orthorhombic K$_2$NiBr$_3$Cl [Immm], double counting: following, kelvin: 600 | PBEsol+DMFT at 600 K, paramagnetic | PM-state E$_{gap}$ (DMFT) 3.9 eV | DMFT long-time local moment along one axis in the paramagnetic state, maximum over sites 1.9 μ_B | largest single-axis instantaneous local moment from dynamical mean-field theory 1.90 μ_B
CuSiO2F2 [P21/m] | r²SCAN+rVV10 | crystallographic density D$_x$ 3.61 g/cm^3 | energy relative to competing phases 78 meV per atom | crystal binding energy relative to isolated atoms 5.11 eV atom⁻¹